DFT results

crystal & symmetry & case & functional & remark & result \\
\hline
orthorhombic Sr2Ag4GaSn3 & C222 & substitutional Sb on the Sn site (4-fold site), 1 of 9 replaced & r²SCAN & doubtful: it includes the strain energy of another functional's geometry & energy of substitution -0.27 eV \\
orthorhombic InGaAlAs3 & C2221 & - & DFT-LDA & doubtful: it includes the strain energy of another functional's geometry & ΔHf -0.33 eV/atom \\
tetragonal FePd2Pt2 & I4/mmm & - & r²SCAN & - & largest local spin moment inside an integration sphere 3.36 Bohr magnetons \\
Ag2GeO3 & P212121 & neutral Ag vacancy, site 4a at 0.02 0.1 0.27, Ag-rich & r²SCAN & - & energy of formation with atoms fixed at their unrelaxed positions 1.10 eV \\
orthorhombic LiEuO2 & Pnma & calculated at 300 K & r²SCAN & - & intragrain lattice thermal conductivity along a for a grain size of 100 nm 2.1 W/(m K); lattice thermal conductivity along the b axis within a single 100 nm grain 3.1 W/(m K); κL along c in a single 100 nm grain 1.9 W/(m K) \\
cubic La12Co6Ag & Im-3 & - & r²SCAN & - & volume magnetization μ0M 0.015 T; P(EF) -3 % \\
tetragonal Ba4TiAs4 & P42/nmc & - & r²SCAN+rVV10 shifted to the HSE06 gap & - & computed offset of the absorption onset above the band gap 0.12 eV; direct absorption edge (α = 10 μm⁻¹) 1.77 eV; absorption coefficient at 589 nm from direct transitions 19 per μm; ideal solar cell efficiency η (thickness L = 0.5 μm, direct absorption) 29.2 % \\
orthorhombic Ca2MgS3 & Immm & - & r²SCAN & - & shear modulus 44.3 GPa; elastic modulus 109 GPa; Poisson ratio 0.22; density 2.61 g/cm^3; bulk modulus B 65.7 GPa; universal anisotropy index (5G_V/GR + KV/KR − 6) 0.07 \\